First-principles data

| formula | symmetry | case | method | remark | result |
|---|---|---|---|---|---|
| SnCa3Sr3S8 | R-3m | -1.5% uniaxial strain parallel to [11-20] | PBEsol | doubtful | static dielectric constant 11.1 |
| SnHgSe | Cmcm | - | r2SCAN+rVV10 | - | bulk modulus 27 GPa |
| Sn5Pt3Mg | Imm2 | - | PBEsol | - | formation energy -0.56 eV/atom |
| W3Ta | Immm | (001) plane strained biaxially by +1% | r²SCAN | - | volume 16.5 Å³/atom |
| Ni4HfP2 | P4_2/mnm | - | r²SCAN | - | compliances at 0 K (S11 + S12) 3.56 1/TPa; compliances at 0 K (S13) -1.80 1/TPa; compliances at 0 K (S33) 4.85 1/TPa |
| LuBiB2O6 | R-3 | Pb_Bi, in the growth limit that most favours this defect | r2SCAN with HSE06 band edges | - | formation energy with Fermi level at valence band top (charge 0) 0.90 eV; formation energy with Fermi level at valence band top (charge -1) 2.38 eV |
| InAlSi2S6 | P1 | - | r²SCAN | - | volume 23.0 Å³/atom |
| Ta3LaSr2O11 | Immm | - | r²SCAN | - | energy above hull 24 meV/atom; cohesive energy 7.06 eV/atom; density 7.04 g/cm³; formation energy with spin-orbit coupling -3.372 eV/atom |
| MoFe2Ge3 | Pmc21 | - | r²SCAN | - | field gradient Vzz (Mo) -2.63 ×10²¹ V/m²; field gradient's asymmetry (Mo) 0.49; quadrupole coupling size (Mo) 1.40 MHz; highest NQR line (Mo) 0.403 MHz |
| Zn2Ge2AsP3 | C2 | Er_Zn | r2SCAN with HSE06 band edges | 4f levels left out | transition level above valence band (+1/0) 1.56 eV; transition level below conduction band (+1/0) 0.24 eV; transition level above valence band (0/-1) 1.79 eV; transition level below conduction band (0/-1) 0.00 eV |
| Cu3BiS4 | I-42m | at a temperature of 300 K | r²SCAN | - | frequency below which heat is carried in 100 nm grains (50%) 44 cm-1; frequency below which heat is carried in 100 nm grains (90%) 112 cm-1 |
| AlMnF5 | C2/c | - | r2SCAN+U | - | field gradient Vzz (Mn) -5.55 ×10²¹ V/m²; field gradient's asymmetry (Mn) 0.61; quadrupole coupling size (Mn) 44.3 MHz; highest NQR line (Mn) 12.5 MHz; field gradient Vzz (Al) 1.47 ×10²¹ V/m²; field gradient's asymmetry (Al) 0.82 |
| AlAgSi3O8 | P-1 | - | r²SCAN | - | elastic constant (C44) 31.4 GPa; elastic constant (C55) 18.5 GPa; elastic constant (C66) 25.2 GPa; elastic constant (C14) 11.0 GPa; elastic constant (C15) 3.7 GPa; elastic constant (C16) -0.7 GPa |
| Zn4CdMgSe2Te4 | C222 | applied [100]–[010] shear of +1.2% | LDA | - | computed band gap 1.04 eV |
| CaTeO4 (calcium tellurate) | Pbcn | - | r²SCAN | - | elastic constant (C11) 113 GPa; elastic constant (C12) 63.7 GPa; elastic constant (C13) 64.6 GPa; elastic constant (C22) 178 GPa; elastic constant (C23) 70.1 GPa; elastic constant (C33) 191 GPa |
| Hf2Mo2CN3 | P4/mmm | - | PBEsol | - | elastic constant C33 606.7 GPa; elastic constant C44 107.6 GPa; Poisson's ratio (Hill average) 0.285; longitudinal speed of sound in a polycrystal 6.683 km/s; transverse speed of sound in a polycrystal 3.663 km/s; elastic Debye temperature 551.0 K |